Simulation summary

With r²SCAN, we obtain for Sc$_2$Zr$_4$In$_3$C$_3$ [C2/c, No. 15] a resistivity times mean free path along worst axis of 84.5 ×10⁻¹⁶ Ω m².
Calculations on BaAgAuIn [R3m] with r²SCAN yield a resistivity times mean free path along worst axis of 58.2 ×10⁻¹⁶ Ω m².
Calculations on AuGeSe$_3$ [C2/m, No. 12] with r2SCAN+rVV10 yield a resistivity times mean free path along worst axis of 309 ×10⁻¹⁶ Ω m².
Calculations on TaVPd [P4/nmm, No. 129] with r²SCAN yield a resistivity times mean free path along worst axis of 15.2 ×10⁻¹⁶ Ω m².
With r²SCAN, we obtain for Mg$_2$Pt$_9$Bi [P4/mmm, No. 123] a resistivity times mean free path along worst axis of 27.5 ×10⁻¹⁶ Ω m².
With r²SCAN, we obtain for Ti$_3$CuO [Cmcm, No. 63] a resistivity times mean free path along worst axis of 36.5 ×10⁻¹⁶ Ω m².
Calculations on Y4Zr2In3N3 [C2/c] with r²SCAN yield a resistivity times mean free path along worst axis of 120 ×10⁻¹⁶ Ω m².
Calculations on ordered ScMg$_{0.5}$Zn$_{0.5}$Ga [P-6m2, No. 187] with r²SCAN yield a resistivity times mean free path along worst axis of 20.0 ×10⁻¹⁶ Ω m².
Calculations on MgTa$_3$Ru$_4$ [Pmmm, No. 47] with r²SCAN yield a resistivity times mean free path along worst axis of 34.9 ×10⁻¹⁶ Ω m² and a spin polarisation of current of 2 %.
Calculations on Mg$_8$Zn$_2$Sn [C2/m, No. 12] with r²SCAN yield a resistivity times mean free path along worst axis of 15.1 ×10⁻¹⁶ Ω m².
Calculations on Nb$_2$PdTe$_6$ [C2/m, No. 12] with r2SCAN+rVV10 yield a resistivity times mean free path along worst axis of 290 ×10⁻¹⁶ Ω m².
Calculations on Sc$_6$Rh$_5$Pd [Immm, No. 71] with r²SCAN yield a resistivity times mean free path along worst axis of 18.0 ×10⁻¹⁶ Ω m².